Calculated properties

## rhombohedral K6PdGe2 (R-3m, no. 166), (01-15) slab
DFT-r2SCAN results
surface energy per unit area: 0.2 J/m2

## C6H15ClN4O2 (P1)
r2SCAN+rVV10 shifted to the HSE06 gap results
RI (long-wavelength limit): 1.63
optical dielectric constant: 2.66
RI at 589 nm: 1.65
optical birefringence (λ → ∞): 0.100
birefringence at 589 nm: 0.105
Abbe coefficient: 55